{"compound": "Mn6CdO8 (manganese cadmium oxide)", "space_group": "Fm-3m, no. 225", "method": "PBE+U", "conventional cell volume (60 atoms) [Å³]": 906.0}